Computed values

According to r²SCAN, BaCaAu2In (I-4m2) has a volume of the conventional unit cell (10 atoms) of 280.5 Å³ and a volume per atom of 28.05 Å³.
At the PBEsol level, MnCoGe (P63/mmc) shows a unit cell volume (6 atoms) of 70.38 Å³.
At the r2SCAN+rVV10 level, PbZr5Se8 (C2/m, #12) shows a conventional cell volume (Z = 2) of 660.5 Å³ and a volume per atom of 23.59 Å³.
At the PET-OMat-S (machine-learned potential) level, antiperovskite GaFe3N (Pm-3m, #221) shows a unit cell volume (Z = 1) of 51.34 Å³.
At the r²SCAN level, Y2Pt3AlSi4 (P-4m2) shows a volume of the conventional unit cell of 171.6 Å³ and a number of formula units Z of 1.
At the PBE level, Co2PtSi6 (Immm, #71) shows a volume of the unit cell (Z = 2) of 250.9 Å³.
At the r²SCAN level, Cu (Fm-3m) shows a unit-cell volume of 45.76 Å³ and a number of atoms in the cell of 4.
At the PET-OMat-S (machine-learned potential) level, WCr3Mn2B8 (C2, #5) shows a unit-cell volume (28 atoms) of 234.2 Å³.
At the HSEsol level, Ni2Nb (Fd-3m, #227) shows a cell volume V of 295.5 Å³ and a number of formula units Z of 8.
At the rev-vdW-DF2 level, MoS2 (moly disulfide) (P63mc, #186) shows a unit cell volume (Z = 2) of 104.8 Å³.
According to PBEsol, BiFeO3 (R-3c) (remark: doubtful) has a volume of the unit cell (hexagonal axes, Z = 6) of 335.6 Å³.
At the rev-vdW-DF2 level, SbSeCl (P3m1, #156) shows a volume of the conventional unit cell of 83.92 Å³ and a number of atoms in the cell of 3.
According to PBEsol, IrAl2Nb (P4/mmm, #123) has a unit cell volume of 60.16 Å³, a number of atoms in the cell of 4 and a volume per atom of 15.04 Å³.
According to PBE, AlIn3As2P2 (Amm2, #38) has a unit cell volume of 421.9 Å³, a number of atoms in the cell of 16 and a volume per atom of 26.37 Å³.
According to PBE0, Hg2Zn2SSe3 (R3m, #160) has a conventional cell volume (hexagonal axes, 24 atoms) of 606.8 Å³.
At the PET-OMat-S (machine-learned potential) level, AlMo7 (P4/mmm) shows a volume of the unit cell of 125.2 Å³ and a number of formula units Z of 1.
According to PBE+U, ZrV6Pb2O18 (P1) has a unit-cell volume of 333.7 Å³ and a number of atoms in the cell of 27.
According to SevenNet-l3i5+D3(BJ) (machine-learned potential), Zr2Sr2OSe5 (Amm2, #38) has a volume of the conventional unit cell (Z = 2) of 502.8 Å³.
According to PBE, cubic rhenium(VI) oxide (Pm-3m, #221) has a unit cell volume of 54.22 Å³ and a number of formula units Z of 1.
At the PBEsol level, Hg4CdS3Te2 (Imm2, #44) shows a cell volume V (20 atoms) of 576.8 Å³ and a volume per atom of 28.84 Å³.
At the r2SCAN+U level, Ca11AgCo8Ge12O48 (C2) shows a cell volume of 1864 Å³ and a number of formula units Z of 2.
At the HSE06 level, sulvanite-type copper tantalum telluride shows a unit cell volume (8 atoms) of 218.8 Å³.
According to PET-MAD-S 1.6 (machine-learned potential), Hg2AgBSe4 (Pmn21, #31) has a conventional cell volume of 386.0 Å³, a number of atoms in the cell of 16 and a volume per atom of 24.13 Å³.
At the LDA level, marcasite-type cobalt diantimonide shows a cell volume (6 atoms) of 115.4 Å³ and a volume per atom of 19.24 Å³.
At the r²SCAN level, CdMgCs2As2 (P-4m2, #115) shows a volume of the unit cell of 189.0 Å³, a number of formula units Z of 1 and a volume per atom of 31.49 Å³.
At the r²SCAN level, Mg3Ni2Sr (P6/mmm, #191) shows a unit-cell volume of 123.5 Å³ and a number of formula units Z of 1.
According to EAM (force field), CuFe (R-3m) has a unit cell volume (hexagonal axes) of 71.09 Å³ and a number of formula units Z of 3.
At the SevenNet-l3i5 (machine-learned potential) level, Rb4Br2IClF4 (Amm2, #38) shows a volume of the conventional unit cell (24 atoms) of 701.1 Å³.
According to r²SCAN, Rb5ThF9 (Cmc21) has a unit cell volume (Z = 4) of 1200 Å³.
At the HSE06 level, YLa3O (Pm-3m) shows a cell volume of 140.3 Å³ and a number of atoms in the cell of 5.
According to PBEsol, GeZrO4 (P4/mmm, #123) has a volume of the conventional unit cell (Z = 1) of 60.65 Å³.
According to SevenNet-l3i5 (machine-learned potential), PtAsS (Pmn21, #31) has a unit cell volume of 114.0 Å³ and a number of atoms in the cell of 6.